First-principles data

Within PBEsol0, CaCoF5 (C2/m, #12) is found to have a calculated smallest direct gap of 5.131 eV and a maximum local spin moment of 3.295 μB.
The (1 3 1) surface of Sc3SiSe2 (C2/c, #15) (outermost layer Sc3SiSe2, subsurface Sc3SiSe2) was studied in DFT-r2SCAN, where its perpendicular relaxation of the outermost selenium atoms away from the slab's central plane equals 0.13 angstrom and its perpendicular relaxation of the outermost silicon atoms away from the slab's central plane equals 0.12 angstrom.
HfLi2Au2Hg (Cm) was studied in DFT-r2SCAN, where its density of electronic states g(E) within roughly 0.4 eV on either side of the Fermi level equals 0.369 states/eV per atom.
A Ni interstitial in CdI2-type nickel dioxide (Δμ from equilibrium with the host's decomposition products) was studied in r2SCAN+rVV10 with HSE06 band edges, where its formation energy at the VBM for charge state +4 equals -3.34 eV, its formation energy at the VBM for charge state +3 equals -2.76 eV and its formation energy at the VBM for charge state +2 equals -2.55 eV.